DFT results

| crystal | space group | functional | result |
|---|---|---|---|
| Sc2Ge2Te5 | P-3m1 | PBE+D2 | unit cell volume (9 atoms) 250.5 Å³; volume per atom 27.83 Å³ |
| CdCu2SiSe3S | Cm | r2SCAN meta-GGA | volume of the unit cell 344.2 Å³; number of atoms in the cell 16; volume per atom 21.51 Å³ |
| Pt4NiY | R3m | r2SCAN meta-GGA | volume of the conventional unit cell (hexagonal axes, Z = 3) 296.8 Å³ |
| In4S3 | Pnnm | DFT-LDA | unit cell volume 667.8 Å³; number of formula units Z 4; volume per atom 23.85 Å³ |
| La10Os7Ir3Si10 | P21 | r2SCAN meta-GGA | unit cell volume 1297 Å³; number of formula units Z 2; volume per atom 21.62 Å³ |
| rhombohedral dibismuth tritelluride | - | DFT-LDA | unit-cell volume (hexagonal axes, Z = 3) 497.4 Å³; volume per atom 33.16 Å³ |
| zinc blende magnesium monosulfide | - | DFT (PBEsol) | cell volume V 180.3 Å³; number of atoms in the cell 8 |
| aluminium orthovanadate (AlVO4) | I41/a | DFT (PBEsol) | conventional cell volume (Z = 4) 235.4 Å³ |